| crystal | symmetry | system | method | result |
|---|---|---|---|---|
| HfGeSi₂O₈ | No. 71 | - | DFT (PBEsol) | lowest ω_opt(Γ) (< 0 if imaginary) 27.42 1/cm; average ε∞ 4.272; average κL at 300 K 8.255 W/mK; orientation-averaged phonon thermal conductivity at 300 K for isotopically pure material 8.326 W/mK; long-wavelength index of refraction (isotropic average) 2.067 |
| CsBrF₆ | No. 166 | (112̄0) plane strained biaxially by +1.5% | r2SCAN meta-GGA | lowest ω_opt(Γ) (< 0 if imaginary) 33.47 1/cm |